Simulation summary

r2SCAN+U gives Li5Cr2V5O12 (space group #1) a share of the positive part of the expansion at 300 K that modes with a negative Grüneisen parameter cancel, by r2SCAN+U of 0.00 % and a mean linear thermal expansion at 300 K in the full quasi-harmonic approximation by r2SCAN+U of 10.6 10⁻⁶/K.